Simulation summary

| compound | symmetry | system | functional | spectral width of the emission at room temperature (h⁺ capture, initial q = 0) [eV] |
|---|---|---|---|---|
| CaCuFS | P4/nmm, #129 | Mn_Cu | r2SCAN with HSE06 band edges | 0.43 |